Computed values

| compound | symmetry | system | theory | surface energy σ [J m⁻²] |
|---|---|---|---|---|
| orthorhombic Ga3Ir4Mn | Pmmm | (001) facet | DFT-r2SCAN | 1.64 |